Computed values

## BaPa4O10 (I4/mmm)
DFT-r2SCAN results
bare conduction-electron plasma energy E_p: 1.19 eV
smallest eigenvalue of the unscreened plasma frequency tensor: 0.35 eV
ħω of the lowest plasmon: 14.95 eV
fraction of incident sunlight absorbed by an opaque specimen: 81 %
T_lum (film thickness 10 nm): 94 %
hyperbolic window width: 0.00 eV